Calculated properties

| Compound | Symmetry | Method | Result |
|---|---|---|---|
| AlV5C2 | Immm | r²SCAN | elastic stiffness constant C11 377 GPa; elastic stiffness constant C12 132 GPa; elastic stiffness constant C13 135 GPa; elastic stiffness constant C22 422 GPa; elastic stiffness constant C23 144 GPa; elastic stiffness constant C33 396 GPa |
| MnBi6Se10 | R-3m | r2SCAN+rVV10 | elastic stiffness constant C11 86.1 GPa; elastic stiffness constant C12 28.3 GPa; elastic stiffness constant C13 20.7 GPa; elastic stiffness constant C33 39.0 GPa; elastic stiffness constant C44 18.7 GPa; elastic stiffness constant C14 -8.0 GPa |
| Ag2CeTl2Te4 | C2/m | r2SCAN+rVV10 | elastic stiffness constant C11 42.4 GPa; elastic stiffness constant C12 28.2 GPa; elastic stiffness constant C13 28.4 GPa; elastic stiffness constant C22 58.6 GPa; elastic stiffness constant C23 20.2 GPa; elastic stiffness constant C33 60.8 GPa |
| CoNiLa2O6 | R-3 | r2SCAN+U | elastic stiffness constant C15 4.2 GPa |